DFT results

Within DFT (LDA), MgYGaGe2 (P3m1) is found to have a unit cell volume (5 atoms) of 103.7 Å³.
Within hybrid DFT (HSE06), RuNb2TiN2 (Imm2) is found to have a cell volume V (12 atoms) of 146.0 Å³.
Within PET-MAD-S 1.6 (machine-learned potential), Al3As2Sb (I-4m2) is found to have a volume of the unit cell (12 atoms) of 300.4 Å³ and a volume per atom of 25.03 Å³.
HfTiO4 (I41md) was studied in DFT-PBEsol, where its volume of the conventional unit cell (24 atoms) equals 275.2 Å³.
Within r²SCAN+rVV10, FeGeTe3 (Pmn21) is found to have a unit cell volume of 484.8 Å³, a number of atoms in the cell of 20 and a volume per atom of 24.24 Å³.
AlGaLiSc (Pmmm) was studied in r²SCAN+SOC, where its unit cell volume equals 68.71 Å³ and its number of atoms in the cell equals 4.
ZrTi2TaN4 (R3m) was studied in PET-OMAD-S (machine-learned potential), where its unit cell volume (hexagonal axes) equals 244.9 Å³ and its number of atoms in the cell equals 24.
Within OFR2, RhAgTl2H6 (P-3m1) is found to have a unit cell volume (10 atoms) of 135.0 Å³.
Within PET-MAD-S 1.6 (machine-learned potential), fluorite zirconium(IV) oxide is found to have a unit cell volume (12 atoms) of 131.3 Å³.
ScLuSb2 (R-3m) was studied in DFT (r2SCAN), where its unit cell volume (hexagonal axes) equals 320.6 Å³, its number of atoms in the cell equals 12 and its volume per atom equals 26.72 Å³.
Mo3TiSc17O36 (P1) was studied in DFT (r2SCAN), where its unit cell volume equals 640.1 Å³ and its number of atoms in the cell equals 57.
Within MACE-MPA-0 (machine-learned potential), Lu2Sr3O5Te (P4/mmm) is found to have a unit cell volume (Z = 1) of 210.9 Å³.
Within GFN1-xTB (tight binding), face-centered cubic copper is found to have a unit cell volume of 55.92 Å³ and a number of atoms in the cell of 4.
Within DFT (r2SCAN), KICl (P1) is found to have a volume of the unit cell (Z = 2) of 246.1 Å³.
CuRh8 (I4/mmm) was studied in DFT-PBEsol, where its cell volume (Z = 2) equals 240.3 Å³.
AlGa3Pt4Sr2 (P-4m2) was studied in DFT-PBEsol, where its unit-cell volume equals 191.7 Å³, its number of formula units Z equals 1 and its volume per atom equals 19.17 Å³.